monoclinic RuTl2Br6 (#12) by r2SCAN+rVV10 -> total spin moment 0.00 μB per formula unit